EAM (force field) gives AgAl4 (space group R-3m, no. 166) a lowest optical-branch frequency at the BZ center (negative for an imaginary mode) of 57.25 cm^-1. r2SCAN+rVV10 gives LiVP2Se6 (space group C2, no. 5) an E_exfol of 16.9 meV/Å². r2SCAN predicts that V6AlP (space group Pm-3) has an ε2^inter(0.5 eV) of 97, an ε2^inter(0.75 eV) of 54, an ε2^inter(1 eV) of 48, an ε2^inter(1.25 eV) of 43, an ε2^inter(1.5 eV) of 31 and an ε2^inter(2 eV) of 31. r2SCAN+rVV10 predicts that a Rh(001) coating on La-ended La2SiO5(010) (X1 oxyorthosilicate type) (remark: this method failed a lab check: a work of adhesion's change between two substrates) has an ideal work of separation (W_sep) of 1.28 J/m^2, a W_adh (upper limit 2 × metal surface energy) of 1.28 J/m^2 and a Young's contact angle of 126 °. HSE06 predicts that C3H4Cl2N4O4 (space group Cc, no. 9) has a theoretical band gap Eg of 3.18 eV. r2SCAN+U gives V2OF5 (space group P1, no. 1) (at 300 K) a frequency ω at which the normalized cumulative κL reaches 50% of 85 cm^-1 and a frequency ω at which the normalized cumulative κL reaches 90% of 248 cm^-1. rev-vdW-DF2 predicts that SbSeI (space group P63mc, no. 186) has an electron effective mass m* of 1.98 mₑ. r2SCAN gives AsTeO5 (space group C2/c) a CIE L* of 36, a colour parameter a* of 6, a CIE b* of -13 and a C*ab of 14.